crystal; space group; functional; energy above hull [meV/atom]; cohesive energy [eV/atom]; states at Fermi level [per eV per atom]; unenhanced Sommerfeld coefficient [mJ/(mol K²)]; density [g/cm³]; formation energy with spin-orbit coupling [eV/atom]
Ag2Au7Al2; Imm2; DFT (r2SCAN); 37; 3.53; 0.26; 6.8; 14.36; -0.181